DFT results

CaAgCuSi2 (#119) was studied in r²SCAN-L, where its mean density of states in a window of roughly ±0.2 eV centred on EF equals 0.286 states/eV per atom. Within DFT-PBEsol, LaCoC2 (P4/nmm) (on the lattice of ScCoC2) is found to have a mean density of states in a window of roughly ±0.2 eV centred on EF of 0.372 states/eV per atom. Fe5Hg (#65) was studied in BEEF-vdW, where its mean density of states in a window of roughly ±0.2 eV centred on EF equals 0.671 states/eV per atom, its DOS spin polarization near EF equals -42.55 % and its largest on-site spin moment equals 2.561 μB. Within r²SCAN+SOC, the (11-20) surface plane of BaZn2Al (#166) (thickness t = 8.8 Å) is found to have a mean density of states in a window of roughly ±0.2 eV centred on EF of 0.649 states/eV per atom.